Calculated properties

DFT-PBE gives the lanthanum bismuth aluminum oxide LaBiAl$_{2}$O$_{6}$ [No. 155] a cell volume V (hexagonal axes) of 334.7 Å³ and a number of atoms in the cell of 30. DFT (r2SCAN) predicts that the magnesium ruthenium oxide Mg$_{3}$RuO$_{5}$ [No. 47] has a cell volume V (Z = 1) of 108.3 Å³. TM gives intermetallic RhSn$_{2}$ [No. 140] a cell volume V (12 atoms) of 231.5 Å³. MACE-MPA-0 (machine-learned potential) gives the iridium nickel selenide Ir$_{5}$NiSe$_{8}$ [No. 216] a cell volume V of 1119 Å³, a number of atoms in the cell of 56 and a volume per atom of 19.99 Å³. DFT (r2SCAN) predicts that Ta3Nb2Rh [P4/mmm] has a cell volume V of 103.5 Å³, a number of atoms in the cell of 6 and a volume per atom of 17.25 Å³. DFT (r2SCAN) predicts that SrBiO$_{2}$(NO$_{3}$) [No. 8] has a cell volume V (Z = 4) of 480.0 Å³. DFT-PBEsol predicts that ordered Ga$_{0.8}$Al$_{0.2}$Sb [No. 8] (remark: doubtful: it relaxed to a cell whose proportions differ from the given one's by over 8%) has a cell volume V (20 atoms) of 574.3 Å³ and a volume per atom of 28.71 Å³. SevenNet-0 (machine-learned potential) predicts that intermetallic ZrRh$_{6}$Al [No. 123] has a cell volume V (8 atoms) of 119.5 Å³. SevenNet-0 (machine-learned potential) predicts that tetragonal BaTiO3 [P4mm] has a cell volume V (Z = 1) of 67.90 Å³. DFT-PBEsol predicts that NbZrGe$_{2}$Si$_{8}$ [No. 38] has a cell volume V (24 atoms) of 401.4 Å³. r2SCAN+rVV10 gives zinc-blende GaSb [F-43m] a cell volume V of 227.4 Å³ and a number of formula units Z of 4. DFT-PBE predicts that Li$_{3}$(SO$_{4}$)Br [No. 186] has a cell volume V (18 atoms) of 249.5 Å³. DFT (r2SCAN) gives the lanthanum bismuth arsenide La$_{2}$BiAs [No. 166] a cell volume V (hexagonal axes, 12 atoms) of 397.3 Å³. r2SCAN+rVV10 gives the indium gallium antimonide InGa$_{5}$Sb$_{29}$ [No. 156] a cell volume V (35 atoms) of 1048 Å³. DFT-PBE gives HfTi3Si3Ge [Pm] a cell volume V of 126.7 Å³ and a number of formula units Z of 1. DFT (r2SCAN) gives intermetallic Sr$_{2}$PtIn$_{6}$ [No. 164] a cell volume V (Z = 1) of 235.8 Å³ and a volume per atom of 26.20 Å³. r2SCAN+U gives Ca2FePtO6 [P21/c] a cell volume V (Z = 2) of 227.8 Å³. DFT-PBEsol gives the magnesium manganese chloride MgMnCl$_{6}$ [No. 149] a cell volume V of 163.8 Å³ and a number of formula units Z of 1. DFT (LDA) gives intermetallic AgAuSn$_{8}$ [No. 21] a cell volume V of 491.9 Å³ and a number of atoms in the cell of 20. DFT (r2SCAN) predicts that Ga$_{6}$Ge$_{2}$SiS$_{3}$ [No. 122] has a cell volume V (Z = 4) of 1050 Å³. PET-MAD-S 1.6+D3(BJ) (machine-learned potential) gives NaIBr$_{6}$ [No. 148] a cell volume V (hexagonal axes) of 765.0 Å³ and a number of formula units Z of 3. DFT (r2SCAN) predicts that the potassium lutetium sulfide KLuS$_{2}$ [No. 166] has a cell volume V (hexagonal axes) of 296.3 Å³ and a number of atoms in the cell of 12. DFT-PBEsol predicts that intermetallic Mg$_{3}$AuIn$_{2}$ [No. 123] has a cell volume V (Z = 1) of 124.6 Å³. DFT (r2SCAN) gives sphalerite ZnSe a cell volume V (8 atoms) of 181.9 Å³ and a volume per atom of 22.74 Å³.